Calculated properties

Calculations on a 2D form of ordered In₀.₅Ga₀.₅Se (two layers, parallel, Se over Se) with rev-vdW-DF2 yield a binding energy of the two layers of 0.158 J/m².